Calculated properties

Compound, Space group, Functional, Remark, "Volume dependence of the magnetic moment, ∂ln m/∂ln V", Hydrostatic bulk modulus [GPa]
Cu₂Eu, Imma, DFT (r2SCAN), -, 0.00, 59.8
Al₅CoFe₄, P4/mmm, DFT (r2SCAN), -, 1.44, 142
Y5Mg4Hf, P4/mmm, DFT (r2SCAN), -, -0.18, 46.6
MnBPO, Pmc2₁, DFT (r2SCAN), -, 0.29, 72.4
CoSc₆Se₂, P-62m, DFT (r2SCAN), -, 2.88, 78.0
SnMnO₄, I-4m2, r²SCAN+U, -, 0.81, 170
Mn3C, Pnma, DFT (r2SCAN), -, 1.22, 112
Pd₉FeZr₂, P4/mmm, DFT (r2SCAN), -, 0.14, 184
Cu₃Mn, Pm-3m, DFT (r2SCAN), -, 0.35, 136
Ni₉S₈, Fm-3m, DFT (r2SCAN), -, 0.15, 103
Y₃La₃Si₄, Amm2, DFT (r2SCAN), -, 3.63, 62.4
Co₄LaCaGe₄, P4/mmm, DFT (r2SCAN), -, 2.98, 95.1
Fe2CoB2, P4/mbm, DFT (r2SCAN), -, 0.84, 249
MnFe2InC, C2/m, DFT (r2SCAN), -, 0.88, 136
Ta₃Se₄S₂, P3m1, r²SCAN+rVV10, -, 0.73, 34.2
Pd₄NiLa₂As₃, P-4m2, DFT (r2SCAN), -, 2.86, 118
Ni₄P₃S₅, R3, DFT (r2SCAN), -, 2.86, 107
PdGd, Cmcm, DFT (r2SCAN), -, 0.07, 84.4
Pd₆CoMn, P4/mmm, DFT (r2SCAN), -, 0.14, 171
InPtCoZr, F-43m, DFT (r2SCAN), -, 0.47, 160
Co₁₂CaB₆, R-3m, DFT (r2SCAN), -, 1.60, 203
Mn₂DySi₂, I4/mmm, DFT (r2SCAN), 4f moments left out, 1.00, 130
FeTm₃Si₃, C2/m, DFT (r2SCAN), 4f moments left out, 1.25, 100
VTa₂Te₆, C2/m, r²SCAN+rVV10, -, 0.36, 27.5
InIrNi₂B, P4/mmm, DFT (r2SCAN), -, 9.76, 198
Co₂Ag₂F₇, I4₁/amd, r²SCAN+U, -, 0.01, 93.2
InNi₉Zr₂, P4/mmm, DFT (r2SCAN), -, 2.87, 182
Ga₂Eu₃P₄, C2/c, DFT (r2SCAN), -, 0.00, 55.7
Mn3TiSe6, R3, DFT (r2SCAN), -, 0.40, 69.3
AlTaNi₂, P6₃/mmc, DFT (r2SCAN), -, 1.12, 207
WMoCo6, P-6m2, DFT (r2SCAN), -, 2.63, 239
CoRhSi, P4/nmm, DFT (r2SCAN), -, 1.24, 217